Q: What does r²SCAN give for a neutral Mn vacancy in V5Mo4Mn (P4/mmm) (Mn-rich)?
A: The ΔEf without atomic relaxation is 3.18 eV and the ΔM_tot is -2 μ_B.

Task: estimate the r²SCAN result for K4Na2TeO6 (P21/c) (remark: without LO-TO splitting).
Answer: highest-frequency Γ mode without LO–TO splitting 622 cm⁻¹

Task: estimate the r2SCAN+rVV10 result for Heusler LiIrGa2.
Answer: bulk modulus 147 GPa

Q: What does r2SCAN+rVV10 give for rhombohedral CsRbBi (R3m, No. 160)?
A: The calculated minimum direct energy gap is 0.41 eV and the calculated band gap with SOC is 0.00 eV.

Q: What does HSE06 with spin–orbit coupling give for holes in tetragonal K2Na4Be2O5 (P42/mnm, No. 136) (remark: The holes are so heavy that they may hop rather than move in bands, which the calculation assumes)?
A: The S (300 K, doping 1e+18 cm⁻³) is 806 μV K⁻¹, the S (300 K, doping 1e+19 cm⁻³) is 607 μV K⁻¹, the S (300 K, doping 1e+20 cm⁻³) is 408 μV K⁻¹ and the S (300 K, doping 1e+21 cm⁻³) is 205 μV K⁻¹.

Q: What does r²SCAN give for tetragonal CePt2Ge2 (P4/nmm, No. 129)?
A: The density of electronic states at εF is 0.59 per eV per atom.

Task: estimate the r²SCAN result for La2Ru2Ge (C2/c).
Answer: elastic stiffness constant C46 8.9 GPa

Q: What does r²SCAN give for monoclinic ZnTiAs2O6 (Pm, No. 6)?
A: The CBM effective mass is 3.40 m0.